GeSiO4 (space group Fmmm, no. 69) by rigid-ion Morse (force field) -> volume of the unit cell 940.0 Å³, number of formula units Z 8
scandium(III) selenide (space group Fddd, no. 70) by r2SCAN+rVV10 -> volume of the unit cell 1908 Å³, number of formula units Z 16
ordered K1.5Li0.5O (space group Ibam, no. 72) by DFT-HSE06 -> volume of the unit cell 477.5 Å³, number of atoms in the cell 24
ordered HgSe0.6Te0.4 (space group Imm2, no. 44) by Stillinger-Weber (force field) -> volume of the unit cell 605.4 Å³, number of atoms in the cell 20, volume per atom 30.27 Å³
Cu3AgP8 (space group P21, no. 4) by DFT-PBEsol -> volume of the unit cell (Z = 2) 389.0 Å³
WTiS4 (space group P-6m2, no. 187) by rev-vdW-DF2 -> volume of the unit cell 110.4 Å³, number of formula units Z 1, volume per atom 18.40 Å³
La2Pt6GaSi (space group Pmmn) by DFT-r2SCAN -> volume of the unit cell (Z = 2) 398.6 Å³, volume per atom 19.93 Å³
Ge7C (space group Cm, no. 8) by DFT-PBEsol -> volume of the unit cell 316.1 Å³, number of formula units Z 2
NbV5Au2 (space group P-4m2, no. 115) by DFT-r2SCAN -> volume of the unit cell 121.9 Å³, number of formula units Z 1
YTi2Al4 (space group I4/mmm, no. 139) by SOGGA -> volume of the unit cell (Z = 2) 250.7 Å³, volume per atom 17.91 Å³
WNbO4 (space group Cmmm, no. 65) by DFT-PBE -> volume of the unit cell (12 atoms) 139.8 Å³
W5Ta2Mo2 (space group Immm, no. 71) by DFT-r2SCAN -> volume of the unit cell 293.3 Å³, number of formula units Z 2
Ti6NiPt (space group Pm-3, no. 200) by DFT-r2SCAN -> volume of the unit cell (8 atoms) 122.9 Å³, volume per atom 15.36 Å³
Fe3TiO6 (space group R3) by DFT-r2SCAN -> volume of the unit cell (hexagonal axes) 304.2 Å³, number of atoms in the cell 30
ZrCuSiAs (space group P4/nmm, no. 129) by DFT-PBEsol -> volume of the unit cell (8 atoms) 126.0 Å³, volume per atom 15.75 Å³
potassium pentavanadate (space group P-1, no. 2) by r2SCAN+rVV10 -> volume of the unit cell 660.0 Å³, number of formula units Z 2
VRu2Ga (space group Fm-3m) by DFT-r2SCAN -> volume of the unit cell 213.1 Å³, number of formula units Z 4
V3Al (space group P4/mmm, no. 123) by PET-OMAD-S (machine-learned potential) -> volume of the unit cell (Z = 1) 53.52 Å³, volume per atom 13.38 Å³
SnPbSi6 (space group P-42m) by DFT-r2SCAN -> volume of the unit cell (8 atoms) 190.5 Å³, volume per atom 23.81 Å³
Ag5AuIn2 (space group C222, no. 21) by DFT-PBEsol -> volume of the unit cell 283.9 Å³, number of formula units Z 2
LaF3 (space group P63/mmc) by DFT-PBEsol -> volume of the unit cell (8 atoms) 107.6 Å³
SbIn3S6 (space group P21/m) by PET-OMAD-S (machine-learned potential) -> volume of the unit cell 455.0 Å³, number of atoms in the cell 20
Cd2Mg3ZnSe6 (space group P1, no. 1) by DFT-HSE06 -> volume of the unit cell 319.6 Å³, number of atoms in the cell 12
Sc3GaB5Al3N12 (space group P31m, no. 157) by DFT-r2SCAN -> volume of the unit cell 226.8 Å³, number of formula units Z 1
RhAuCu4 (space group F-43m, no. 216) by HISS -> volume of the unit cell 311.4 Å³, number of atoms in the cell 24
CGe3Si8 (space group P3m1, no. 156) by DFT-r2SCAN -> volume of the unit cell 229.1 Å³, number of formula units Z 1
Al2SiO (space group I-42d) by DFT-r2SCAN -> volume of the unit cell 247.7 Å³, number of atoms in the cell 16
SrAlSiH (space group P3m1) by DFT-PBEsol -> volume of the unit cell (Z = 1) 73.43 Å³
LaGe3 (space group P63/mmc, no. 194) by OFR2 -> volume of the unit cell 169.9 Å³, number of formula units Z 2, volume per atom 21.23 Å³
Al2IrO6 (space group P-31c, no. 163) by DFT-r2SCAN -> volume of the unit cell 169.2 Å³, number of atoms in the cell 18
TlInF6 (space group R-3, no. 148) by DFT-HSE06 (remark: doubtful: it relaxed to a cell whose proportions differ from the given one's by over 8%) -> volume of the unit cell (hexagonal axes, Z = 3) 401.6 Å³
Ba2SrMgS4 (space group P2/m) by DFT-PBEsol -> volume of the unit cell (8 atoms) 213.6 Å³, volume per atom 26.70 Å³